{"compound": "Zr2SnTiO8", "space_group": "I-42m", "method": "rigid-ion Morse (force field)", "unit cell volume [Å³]": 266.0, "number of atoms in the cell": 24}
{"compound": "Ga2SiSe", "space_group": "Cm", "method": "r2SCAN meta-GGA", "unit cell volume (Z = 2) [Å³]": 185.7}
{"compound": "Rb3Ag3As2", "space_group": "R-3m", "method": "DFT (PBEsol)", "unit cell volume (hexagonal axes) [Å³]": 697.1, "number of atoms in the cell": 24}
{"compound": "Ba2Zn4Ge3Bi", "space_group": "P-4m2", "method": "r2SCAN meta-GGA", "unit cell volume [Å³]": 232.6, "number of formula units Z": 1}
{"compound": "silicon ditelluride (SiTe2)", "space_group": "I-42d", "method": "r2SCAN meta-GGA", "unit cell volume (12 atoms) [Å³]": 415.0}
{"compound": "Zn9O8(OH)F", "space_group": "Pnma", "method": "HSE06+D3", "unit cell volume (80 atoms) [Å³]": 892.0}
{"compound": "Zn5TeSe4", "space_group": "I-4m2", "method": "r2SCAN+rVV10", "unit cell volume [Å³]": 470.2, "number of formula units Z": 2}
{"compound": "YSc2InN4", "space_group": "P4/mmm", "method": "DFT-LDA", "unit cell volume (Z = 1) [Å³]": 96.99, "volume per atom [Å³]": 12.12}
{"compound": "InGaN2", "space_group": "P3m1", "method": "DFT (PBE)", "unit cell volume [Å³]": 55.63, "number of formula units Z": 1}
{"compound": "K2CdCl4", "space_group": "C2/m", "method": "r2SCAN meta-GGA", "unit cell volume (14 atoms) [Å³]": 379.3, "volume per atom [Å³]": 27.09}
{"compound": "Ti2Fe3Ga", "space_group": "P6_3/mmc", "method": "DFT (PBE)", "remark": "doubtful", "unit cell volume (12 atoms) [Å³]": 159.2}
{"compound": "Rh2Ni7", "space_group": "Fmmm", "method": "HSE06 hybrid DFT", "remark": "doubtful: the cell isn't fully relaxed", "unit cell volume [Å³]": 432.7, "number of atoms in the cell": 36, "volume per atom [Å³]": 12.02}
{"compound": "Pb2SnNb3O9", "space_group": "P4/mmm", "method": "DFT (PBE)", "unit cell volume (Z = 1) [Å³]": 203.2}
{"compound": "Mg2Mn2As", "space_group": "Fmm2", "method": "DFT (PBE)", "unit cell volume [Å³]": 360.2, "number of atoms in the cell": 20}
{"compound": "ZnTe", "space_group": "P42/mnm", "method": "r2SCAN meta-GGA", "unit cell volume [Å³]": 240.4, "number of atoms in the cell": 8, "volume per atom [Å³]": 30.05}
{"compound": "Sn2Cd2SeTe3", "space_group": "I4/mmm", "method": "r2SCAN meta-GGA", "unit cell volume [Å³]": 461.6, "number of formula units Z": 2}